First-principles data

When ZrMnP [No. 62] is calculated with r2SCAN, the vibrational free energy (50 K) is 45 meV/atom, the vibrational free energy (100 K) is 43 meV/atom, the vibrational free energy (200 K) is 32 meV/atom, the vibrational free energy (298 K) is 12 meV/atom, the vibrational free energy (600 K) is -93 meV/atom and the vibrational free energy (1000 K) is -289 meV/atom.
When LaNiSi [No. 109] is calculated with r2SCAN, the vibrational free energy (50 K) is 30 meV/atom, the vibrational free energy (100 K) is 26 meV/atom, the vibrational free energy (200 K) is 5 meV/atom, the vibrational free energy (298 K) is -26 meV/atom, the vibrational free energy (600 K) is -164 meV/atom and the vibrational free energy (1000 K) is -407 meV/atom.
When MgPd2 [No. 62] is calculated with r2SCAN, the vibrational free energy (50 K) is 30 meV/atom, the vibrational free energy (100 K) is 26 meV/atom, the vibrational free energy (200 K) is 7 meV/atom, the vibrational free energy (298 K) is -23 meV/atom, the vibrational free energy (600 K) is -159 meV/atom and the vibrational free energy (1000 K) is -399 meV/atom.
We ran r2SCAN on Ba2Ru7O18 [No. 2] and found that its vibrational free energy (50 K) is 68 meV/atom, its vibrational free energy (100 K) is 67 meV/atom, its vibrational free energy (200 K) is 58 meV/atom, its vibrational free energy (298 K) is 43 meV/atom, its vibrational free energy (600 K) is -40 meV/atom and its vibrational free energy (1000 K) is -206 meV/atom.
When ordered Ge0.4375Si0.5625 [No. 6] is calculated with r2SCAN, the vibrational free energy (50 K) is 50 meV/atom, the vibrational free energy (100 K) is 48 meV/atom, the vibrational free energy (200 K) is 36 meV/atom, the vibrational free energy (298 K) is 16 meV/atom, the vibrational free energy (600 K) is -87 meV/atom and the vibrational free energy (1000 K) is -280 meV/atom.
When TaAs [No. 109] is calculated with r2SCAN, the vibrational free energy (50 K) is 34 meV/atom, the vibrational free energy (100 K) is 31 meV/atom, the vibrational free energy (200 K) is 15 meV/atom, the vibrational free energy (298 K) is -12 meV/atom, the vibrational free energy (600 K) is -136 meV/atom and the vibrational free energy (1000 K) is -360 meV/atom.
When spinel MgGa2O4 [Fd-3m] is calculated with r2SCAN, the vibrational free energy (50 K) is 73 meV/atom, the vibrational free energy (100 K) is 72 meV/atom, the vibrational free energy (200 K) is 66 meV/atom, the vibrational free energy (298 K) is 53 meV/atom, the vibrational free energy (600 K) is -21 meV/atom and the vibrational free energy (1000 K) is -174 meV/atom.
We ran r2SCAN on AlSiP [No. 156] and found that its vibrational free energy (50 K) is 59 meV/atom, its vibrational free energy (100 K) is 57 meV/atom, its vibrational free energy (200 K) is 49 meV/atom, its vibrational free energy (298 K) is 32 meV/atom, its vibrational free energy (600 K) is -57 meV/atom and its vibrational free energy (1000 K) is -231 meV/atom.
We ran r2SCAN+U on ScMoO4 [No. 60] and found that its vibrational free energy (50 K) is 69 meV/atom, its vibrational free energy (100 K) is 68 meV/atom, its vibrational free energy (200 K) is 61 meV/atom, its vibrational free energy (298 K) is 47 meV/atom, its vibrational free energy (600 K) is -33 meV/atom and its vibrational free energy (1000 K) is -194 meV/atom.
When Cs2IrTe3O12 [No. 12] is calculated with r2SCAN, the vibrational free energy (50 K) is 65 meV/atom, the vibrational free energy (100 K) is 63 meV/atom, the vibrational free energy (200 K) is 51 meV/atom, the vibrational free energy (298 K) is 32 meV/atom, the vibrational free energy (600 K) is -62 meV/atom and the vibrational free energy (1000 K) is -241 meV/atom.
When BaZnTiSe4 [No. 125] is calculated with r2SCAN+rVV10, the vibrational free energy (50 K) is 27 meV/atom, the vibrational free energy (100 K) is 21 meV/atom, the vibrational free energy (200 K) is -3 meV/atom, the vibrational free energy (298 K) is -38 meV/atom, the vibrational free energy (600 K) is -189 meV/atom and the vibrational free energy (1000 K) is -449 meV/atom.
When Mn4GaAl [P-1] is calculated with r2SCAN, the vibrational free energy (50 K) is 34 meV/atom, the vibrational free energy (100 K) is 31 meV/atom, the vibrational free energy (200 K) is 15 meV/atom, the vibrational free energy (298 K) is -11 meV/atom, the vibrational free energy (600 K) is -136 meV/atom and the vibrational free energy (1000 K) is -360 meV/atom.
We ran r2SCAN on ferrite (Fe) and found that its vibrational free energy (50 K) is 39 meV/atom, its vibrational free energy (100 K) is 37 meV/atom, its vibrational free energy (200 K) is 25 meV/atom, its vibrational free energy (298 K) is 2 meV/atom, its vibrational free energy (600 K) is -111 meV/atom and its vibrational free energy (1000 K) is -319 meV/atom.
When melilite-type Pr2Be2GeO7 is calculated with r2SCAN, the vibrational free energy (50 K) is 80 meV/atom, the vibrational free energy (100 K) is 79 meV/atom, the vibrational free energy (200 K) is 71 meV/atom, the vibrational free energy (298 K) is 58 meV/atom, the vibrational free energy (600 K) is -18 meV/atom and the vibrational free energy (1000 K) is -171 meV/atom.
When ordered Sr2CuW0.5Mo0.5O6 [No. 83] is calculated with r2SCAN, the vibrational free energy (50 K) is 58 meV/atom, the vibrational free energy (100 K) is 55 meV/atom, the vibrational free energy (200 K) is 44 meV/atom, the vibrational free energy (298 K) is 23 meV/atom, the vibrational free energy (600 K) is -76 meV/atom and the vibrational free energy (1000 K) is -264 meV/atom.
We ran r2SCAN on Gd2TiO5 [No. 14] and found that its vibrational free energy (50 K) is 62 meV/atom, its vibrational free energy (100 K) is 60 meV/atom, its vibrational free energy (200 K) is 49 meV/atom, its vibrational free energy (298 K) is 31 meV/atom, its vibrational free energy (600 K) is -63 meV/atom and its vibrational free energy (1000 K) is -243 meV/atom.
When CoS [No. 12] is calculated with r2SCAN+rVV10, the vibrational free energy (50 K) is 43 meV/atom, the vibrational free energy (100 K) is 41 meV/atom, the vibrational free energy (200 K) is 27 meV/atom, the vibrational free energy (298 K) is 3 meV/atom, the vibrational free energy (600 K) is -110 meV/atom and the vibrational free energy (1000 K) is -317 meV/atom.
When AlVO4 [No. 82] is calculated with r2SCAN, the vibrational free energy (50 K) is 83 meV/atom, the vibrational free energy (100 K) is 80 meV/atom, the vibrational free energy (200 K) is 70 meV/atom, the vibrational free energy (298 K) is 53 meV/atom, the vibrational free energy (600 K) is -32 meV/atom and the vibrational free energy (1000 K) is -198 meV/atom.